## tricadmium silicate (space group P4/nmm)
r2SCAN+rVV10 results
CB to CB+1 separation ΔE at the CBM k-point: 3.41 eV
closest approach in energy of the top valence band to the next lower band around the VBM: 0.00 eV
smallest principal effective mass of holes: 1.32 m₀
largest principal effective mass of holes: 2.98 m₀
energy separation between the VBM and the opposite-spin valence band edge: 0.00 eV
VB1–VB2 splitting at the VBM: 0.00 eV

## Zn2TeSe (space group P-4m2)
r2SCAN+rVV10 results
CB to CB+1 separation ΔE at the CBM k-point: 1.54 eV
closest approach in energy of the top valence band to the next lower band around the VBM: 0.00 eV
smallest principal effective mass of holes: 0.43 m₀
largest principal effective mass of holes: 0.62 m₀
energy separation between the VBM and the opposite-spin valence band edge: 0.00 eV
VB1–VB2 splitting at the VBM: 0.00 eV